Calculated properties

compound & symmetry & system & functional & remark & result \\
\hline
MnCr2O8 & P-3, trigonal & collinear up-up-down state & HSE06 & - & highest spin moment of any atom 2.855 μB; energy difference ΔE with respect to the FM-initialised solution 3.291 meV per Mn atom \\
AlNbO4 (aluminium niobate) & Pbcn, orthorhombic & - & r2SCAN & - & bulk modulus K 249 GPa \\
Ga2Sn3Cl8 & C2/m & - & r2SCAN+rVV10 & - & enthalpy of formation -1.01 eV atom⁻¹ \\
MoCu & Amm2, orthorhombic & - & PBEsol & - & N(E) within ~0.2 eV of EF 0.628 states/eV per atom \\
R-3m B6O(01-12) on P21/m HfS3(001) & - & - & r2SCAN+rVV10 with HSE06 band edges & - & ΔEv (film relative to the substrate) 0.0179 eV; ΔEc (film relative to the substrate) 0.884 eV \\
Cs3AuI2 & Immm, orthorhombic & - & r2SCAN+SOC & - & calculated band gap Eg 3.57 eV \\
ZnIn2Te3Se & P1, triclinic & Al-on-Zn substitution (Al_Zn) & r2SCAN+rVV10 with HSE06 band edges & further charges may be stable & (+/0) charge transition level above the VBM 1.63 eV; (+/0) charge transition level below the CBM 0.02 eV \\
ScRuPtAl & Pmmm, orthorhombic & - & r2SCAN & - & rigidity modulus 90.1 GPa; elastic modulus 232 GPa; transverse contraction ratio 0.29; ρ 10.1 g/cm^3; bulk modulus −V(∂P/∂V) 184 GPa; Ranganathan–Ostoja-Starzewski anisotropy index 0.20 \\